At the DFT (PBEsol) level, Fe3CoNi8 in Cmmm (+0.5% biaxial strain in the (001) plane) shows a longest distance from Fe to its first shell of neighbours of 2.477 Å and a strain normal to the (001) plane of -0.550 %.